DFT results

* m-HfO₂, complex of a fluorine interstitial and substitutional titanium on the hafnium site: DFT-HSE06 (remark: the host may rearrange around Ti_Hf–F_i(0); Ti_Hf–F_i can rearrange into a lower defect; shallow levels aren't counted) highest thermodynamically stable charge state 0 e
* 4H-SiC, complex of substitutional vanadium on the silicon site and substitutional germanium on the silicon site: DFT-HSE06 (remark: shallow levels aren't counted) highest thermodynamically stable charge state 1 e, lowest stable net charge -1 e
* β-Ga2O3 in C2/m, C on O's site next to Fe on Ga's site: DFT-HSE06 (remark: the host may rearrange around C_O–Fe_Ga(+6); C_O–Fe_Ga(+6) may not be converged; shallow levels aren't counted) highest thermodynamically stable charge state 6 e
* Si, complex of an iron interstitial and a gold substitutional: DFT-HSE06 (remark: shallow levels aren't counted) highest thermodynamically stable charge state 1 e, lowest stable net charge -1 e